formula	symmetry	theory	result
rhombohedral Ba₂Co₂Zn	R-3m	HSEsol	cell volume V (hexagonal axes) 457.3 Å³; number of formula units Z 3
monoclinic Zn₂ZrS₄	Pm	r2SCAN+rVV10	unit cell volume 1468 Å³; number of formula units Z 10